Computed values

| compound | symmetry | functional | remark | result |
|---|---|---|---|---|
| monoclinic AgNiO₂ | Cm | DFT (r2SCAN) | the magnetic order is undecided | total magnetic moment 0.4 μB per formula unit |
| CdI2-type GeI2 | P-3m1 | rev-vdW-DF2 | - | magnetic moment 0.00 μB per formula unit |